Calculated properties

Task: estimate the PET-MAD-S 1.6 (machine-learned potential) result for NbRu₅Al₄ (space group P4/mmm, #123).
Answer: volume of the conventional unit cell 138.7 Å³ and number of atoms in the cell 10

Q: What does MACE-MPA-0 (machine-learned potential) give for TaCuAl (space group Imma)?
A: The unit cell volume (12 atoms) is 173.3 Å³.

Task: estimate the r2SCAN meta-GGA result for V₂Cr₃Si (space group P3̄m1, #164).
Answer: volume of the unit cell 303.4 Å³ and number of formula units Z 4

Task: estimate the DFT (PBE) result for GaAl₇N₈ (space group P3m1, #156).
Answer: cell volume 172.4 Å³, number of formula units Z 1 and volume per atom 10.77 Å³

Q: What does r2SCAN+rVV10 give for BaCuSb₃ (space group Cmcm, #63)?
A: The unit cell volume is 554.8 Å³ and the number of formula units Z is 4.

Task: estimate the PET-MAD-S 1.6 (machine-learned potential) result for ScYN₂ (space group R3̄m, #166).
Answer: unit-cell volume (hexagonal axes) 311.7 Å³ and number of atoms in the cell 24

Q: What does DFT (PBEsol) give for ScCo₃B₂ (space group P6/mmm, #191)?
A: The unit cell volume (6 atoms) is 59.51 Å³.

Task: estimate the MACE-MPA-0 (machine-learned potential) result for Co₃RuAl₄ (space group Im3̄m, #229).
Answer: volume of the conventional unit cell (16 atoms) 194.9 Å³

Q: What does r2SCAN meta-GGA give for LaRhSn (space group Pnma)?
A: The conventional cell volume is 279.0 Å³, the number of formula units Z is 4 and the volume per atom is 23.25 Å³.

Task: estimate the BLYP result for C54-titanium disilicide.
Answer: conventional cell volume (24 atoms) 362.8 Å³

Task: estimate the HSE06 hybrid DFT result for δ-Pd₂Al₃.
Answer: unit cell volume 79.43 Å³ and number of formula units Z 1

Q: What does r2SCAN meta-GGA give for MgSb₄O₈ (space group P1̄, #2)?
A: The volume of the unit cell is 187.6 Å³, the number of formula units Z is 1 and the volume per atom is 14.43 Å³.

Q: What does revTPSS give for Mg4SO3 (space group Pm-3m)?
A: The unit-cell volume (Z = 1) is 94.55 Å³.

Task: estimate the HSE06 hybrid DFT result for PbPo (lead polonide) (space group F4̄3m, #216).
Answer: unit cell volume 408.9 Å³ and number of atoms in the cell 8

Q: What does DFT (PBEsol) give for NiCo2B (space group Pnma)?
A: The volume of the conventional unit cell is 144.7 Å³ and the number of atoms in the cell is 16.

Q: What does r2SCAN+rVV10 give for AcI₃ (actinium iodide) (space group P6₃/mmc, #194)?
A: The volume of the conventional unit cell (Z = 2) is 423.9 Å³ and the volume per atom is 52.99 Å³.

Task: estimate the r2SCAN meta-GGA result for MgSnO₂F₂ (space group Pmmm, #47).
Answer: volume of the unit cell (Z = 2) 141.5 Å³ and volume per atom 11.79 Å³

Task: estimate the HSE06 hybrid DFT result for BaSrHfS₄ (space group I4mm, #107).
Answer: cell volume V 373.8 Å³ and number of atoms in the cell 14

Task: estimate the r2SCAN meta-GGA result for Zr3SiC (space group Cmcm).
Answer: unit cell volume (20 atoms) 345.2 Å³

Q: What does r2SCAN meta-GGA give for Ba₇Au₅ (space group C2/m, #12)?
A: The conventional cell volume (24 atoms) is 977.0 Å³.

Task: estimate the PET-OMat-S (machine-learned potential) result for B₅N₄P (space group I4̄m2, #119).
Answer: unit-cell volume (Z = 2) 137.9 Å³ and volume per atom 6.896 Å³

Q: What does DFT (PBEsol) give for AcRuCoO6 (space group P-31m) (remark: doubtful)?
A: The volume of the unit cell (Z = 2) is 232.4 Å³.

Q: What does r2SCAN meta-GGA give for HfTaN₃ (space group Pnma, #62)?
A: The unit cell volume (Z = 4) is 228.0 Å³.

Q: What does r2SCAN meta-GGA give for TaIr5P (space group P4/mmm)?
A: The cell volume V is 102.4 Å³, the number of atoms in the cell is 7 and the volume per atom is 14.63 Å³.

Q: What does SCAN give for NbWMo (space group P3m1, #156)?
A: The unit-cell volume is 48.78 Å³ and the number of formula units Z is 1.

Task: estimate the r2SCAN meta-GGA result for Ca₂Ni₂Ge₃ (space group Cmcm, #63).
Answer: unit cell volume (Z = 4) 500.6 Å³

Q: What does r2SCAN meta-GGA give for cesium tin(IV) iodide double perovskite?
A: The unit-cell volume (Z = 4) is 1658 Å³.

Q: What does OFR2 give for Nb3Ru (space group Fm-3m)?
A: The unit cell volume (16 atoms) is 261.7 Å³.

Task: estimate the MACE-MPA-0 (machine-learned potential) result for Pd₂Si (palladium silicide) (space group P4/nmm, #129).
Answer: unit cell volume (6 atoms) 89.45 Å³

Q: What does PET-MAD-S 1.6 (machine-learned potential) give for PbCd₂SSe₂ (space group P3̄m1, #164)?
A: The unit cell volume (Z = 1) is 143.9 Å³.

Q: What does PET-OMat-S (machine-learned potential) give for Hg₆Se₄TeS (space group Cm, #8)?
A: The volume of the unit cell is 747.4 Å³ and the number of formula units Z is 2.

Task: estimate the PBE+D3(BJ) result for NbSnS₃Se (space group P3m1, #156).
Answer: unit-cell volume (Z = 1) 127.6 Å³